Computed values

Compound; Space group; Theory; Result
tetragonal Ba2Sc2Bi2S; I4/mmm, no. 139; r2SCAN+rVV10; "resistivity × MFP, worst axis 49.3 ×10⁻¹⁶ Ω m²; spin polarization P of the electric current 13 %"
trigonal BaCe2Se3; P-3m1, no. 164; r2SCAN+rVV10; resistivity × MFP, worst axis 37.4 ×10⁻¹⁶ Ω m²
rhombohedral BaMo6Se8; R-3, no. 148; r2SCAN; resistivity × MFP, worst axis 70.6 ×10⁻¹⁶ Ω m²
monoclinic Sr2Au2Ga; C2/c, no. 15; r2SCAN; resistivity × MFP, worst axis 24.6 ×10⁻¹⁶ Ω m²
monoclinic Ra5SiI5; C2/m, no. 12; r2SCAN+rVV10; resistivity × MFP, worst axis 76.3 ×10⁻¹⁶ Ω m²
tetragonal CrNiIr6; P4/mmm, no. 123; r2SCAN; "resistivity × MFP, worst axis 7.14 ×10⁻¹⁶ Ω m²; spin polarization P of the electric current -29 %"
tetragonal Sr2NiZn7; P-4m2, no. 115; r2SCAN; resistivity × MFP, worst axis 24.6 ×10⁻¹⁶ Ω m²
monoclinic MgIn6Bi2; C2/c, no. 15; r2SCAN+rVV10; resistivity × MFP, worst axis 20.4 ×10⁻¹⁶ Ω m²